Computed values

When SrGdCrO4 in C2/m is calculated with TASK, the computed excess of the least direct gap over the band gap in TASK is 0.10 eV.
When cubic SnWO4 is calculated with TASK, the computed excess of the least direct gap over the band gap in TASK is 0.00 eV.
We ran TASK on cristobalite-type BPO4 and found that its computed excess of the least direct gap over the band gap in TASK is 0.16 eV.
We ran TASK on KLaSiS4 in P21 and found that its computed excess of the least direct gap over the band gap in TASK is 0.06 eV.